{"compound": "monoclinic K3NbO9P2", "space_group": "P21/c", "method": "r2SCAN+SOC", "valence spin splitting [meV]": 0.00, "valence spin splitting coefficient α [eV Å]": 0.00, "conduction spin splitting [meV]": 0.00, "conduction spin splitting coefficient α [eV Å]": 0.00}
{"compound": "Li2InNpO6", "space_group": "R3", "method": "r2SCAN+SOC", "valence spin splitting [meV]": 28, "valence spin splitting coefficient α [eV Å]": 0.14, "conduction spin splitting [meV]": 25}
{"compound": "chalcopyrite CdGeP2", "space_group": "I-42d", "method": "r2SCAN+SOC", "valence spin splitting [meV]": 0.00, "conduction spin splitting [meV]": 0.00}
{"compound": "triclinic AlTlSi3O8", "space_group": "P-1", "method": "r2SCAN+SOC", "valence spin splitting [meV]": 0.00, "valence spin splitting coefficient α [eV Å]": 0.00, "conduction spin splitting [meV]": 0.00, "conduction spin splitting coefficient α [eV Å]": 0.00}
{"compound": "trigonal K2CsAt3", "space_group": "P-3m1", "method": "r2SCAN+SOC", "valence spin splitting [meV]": 0.00, "valence spin splitting coefficient α [eV Å]": 0.00, "conduction spin splitting [meV]": 0.00, "conduction spin splitting coefficient α [eV Å]": 0.00}
{"compound": "(H3O)Cl", "space_group": "R3m", "method": "r2SCAN+SOC", "valence spin splitting [meV]": 0.00, "conduction spin splitting [meV]": 0.00}
{"compound": "triclinic Cs2RuNO5C2Cl3", "space_group": "P-1", "method": "r2SCAN+SOC", "valence spin splitting [meV]": 0.00, "valence spin splitting coefficient α [eV Å]": 0.00, "conduction spin splitting [meV]": 0.00, "conduction spin splitting coefficient α [eV Å]": 0.00}
{"compound": "Y(SeO4)F", "space_group": "C2/m", "method": "r2SCAN+SOC", "valence spin splitting [meV]": 0.00, "valence spin splitting coefficient α [eV Å]": 0.00, "conduction spin splitting [meV]": 0.00, "conduction spin splitting coefficient α [eV Å]": 0.00}
{"compound": "C14H16O5", "space_group": "P-1", "method": "r2SCAN+SOC", "valence spin splitting [meV]": 0.00, "valence spin splitting coefficient α [eV Å]": 0.00, "conduction spin splitting [meV]": 0.00, "conduction spin splitting coefficient α [eV Å]": 0.00}
{"compound": "monoclinic BiZnBa2As", "space_group": "P21/m", "method": "r2SCAN+SOC", "valence spin splitting [meV]": 0.00, "valence spin splitting coefficient α [eV Å]": 0.00, "conduction spin splitting [meV]": 0.00, "conduction spin splitting coefficient α [eV Å]": 0.00}
{"compound": "trigonal Mg2Na14S9", "space_group": "P-3", "method": "r2SCAN+SOC", "valence spin splitting [meV]": 0.00, "valence spin splitting coefficient α [eV Å]": 0.00, "conduction spin splitting [meV]": 0.00, "conduction spin splitting coefficient α [eV Å]": 0.00}
{"compound": "monoclinic ZnCdNa4Si4O12", "space_group": "C2", "method": "r2SCAN+SOC", "valence spin splitting [meV]": 3, "valence spin splitting coefficient α [eV Å]": 0.05, "conduction spin splitting [meV]": 0.00}
{"compound": "triclinic C10H14Br2Ru", "space_group": "P-1", "method": "r2SCAN+SOC", "valence spin splitting [meV]": 0.00, "valence spin splitting coefficient α [eV Å]": 0.00, "conduction spin splitting [meV]": 0.00, "conduction spin splitting coefficient α [eV Å]": 0.00}
{"compound": "monoclinic Bi2CaO4", "space_group": "C2/m", "method": "r2SCAN+SOC", "valence spin splitting [meV]": 0.00, "valence spin splitting coefficient α [eV Å]": 0.00, "conduction spin splitting [meV]": 0.00, "conduction spin splitting coefficient α [eV Å]": 0.00}
{"compound": "monoclinic AuRb6Br3Cl2", "space_group": "C2/m", "method": "r2SCAN+SOC", "valence spin splitting [meV]": 0.00, "valence spin splitting coefficient α [eV Å]": 0.00, "conduction spin splitting [meV]": 0.00, "conduction spin splitting coefficient α [eV Å]": 0.00}
{"compound": "monoclinic Cs4H2IBr", "space_group": "P2/m", "method": "r2SCAN+SOC", "valence spin splitting [meV]": 0.00, "valence spin splitting coefficient α [eV Å]": 0.00, "conduction spin splitting [meV]": 0.00, "conduction spin splitting coefficient α [eV Å]": 0.00}